First-principles data

crystal	symmetry	functional	result
RhTa$_5$	Cmmm, orthorhombic	HSE03	unit cell volume (12 atoms) 206.2 Å³; volume per atom 17.18 Å³
AsAuCa	P$\bar{6}$m2, hexagonal	LDA	unit cell volume 64.64 Å³; number of formula units Z 1
CuSCN	Pbca	MS2	unit-cell volume 518.7 Å³; number of formula units Z 8; volume per atom 16.21 Å³
Cs$_4$FH$_3$	I4/mmm, tetragonal	SevenNet-0 (machine-learned potential)	cell volume V 522.1 Å³; number of formula units Z 2
lithium manganese phosphate	Pna2$_1$, orthorhombic	r2SCAN+U	unit-cell volume 350.8 Å³; number of formula units Z 4; volume per atom 12.53 Å³
GeO$_5$Ra$_3$	I4/mcm, tetragonal	r²SCAN	unit cell volume 675.0 Å³; number of formula units Z 4
Ca$_2$HfN$_4$Nb	P2/m, monoclinic	r2SCAN+rVV10	cell volume 99.30 Å³; number of atoms in the cell 8
Pt$_2$YZn$_9$	I4$_1$/amd, tetragonal	r²SCAN	volume of the conventional unit cell 747.4 Å³; number of atoms in the cell 48
RbMgAsCl6	P312	r2SCAN+rVV10	unit cell volume 261.5 Å³; number of formula units Z 1
CoNb$_4$Si	P4/mcc, tetragonal	r²SCAN	volume of the conventional unit cell (Z = 2) 191.2 Å³
SiGe3S4	Cm	rVV10	unit cell volume (16 atoms) 386.1 Å³
CaI$_6$Sr$_2$	C2/m, monoclinic	PET-OMat-S+D3(BJ) (machine-learned potential)	cell volume (Z = 2) 775.2 Å³; volume per atom 43.07 Å³
Mg$_2$NiO$_4$	P4$_1$22, tetragonal	r²SCAN	unit cell volume (Z = 4) 277.8 Å³; volume per atom 9.920 Å³
Ta8Hg	I4/mmm	LDA	conventional cell volume 315.7 Å³; number of atoms in the cell 18; volume per atom 17.54 Å³
FeSi-type cobalt monosilicide	-	r2SCAN-L	unit-cell volume 85.60 Å³; number of atoms in the cell 8; volume per atom 10.70 Å³
Ag$_3$Bi$_2$Cs$_3$	I$\bar{4}$3m, cubic	r2SCAN+rVV10	cell volume V (32 atoms) 1212 Å³